Computed values

Within MACE-MPA-0 (machine-learned potential), PtCo3GeS2 (R-3m) is found to have a unit cell volume (hexagonal axes, Z = 3) of 297.6 Å³ and a volume per atom of 14.17 Å³. Within PET-MAD-S 1.6 (machine-learned potential), InGa6Sb7 (I-4m2) is found to have a unit cell volume of 833.1 Å³ and a number of formula units Z of 2. Cs2MgGeCl6 (Fm-3m) was studied in HSE12, where its unit cell volume equals 1125 Å³ and its number of formula units Z equals 4. Within HSE06 hybrid DFT, LiMnO2 (I-42d) is found to have a unit cell volume of 161.0 Å³, a number of formula units Z of 4 and a volume per atom of 10.06 Å³. Al4AsSb3 (Pmm2) was studied in optB88-vdW, where its unit cell volume equals 226.6 Å³ and its number of formula units Z equals 1. Within GGA-PBEsol, W2Ta2GeSi7 (Pm) is found to have a unit cell volume (12 atoms) of 169.2 Å³. Sb3AlN3P (P3m1) was studied in HSE06 hybrid DFT, where its unit cell volume (8 atoms) equals 174.0 Å³. Mg2Pt2Al (Immm) was studied in r2SCAN meta-GGA, where its unit cell volume equals 172.5 Å³, its number of atoms in the cell equals 10 and its volume per atom equals 17.25 Å³.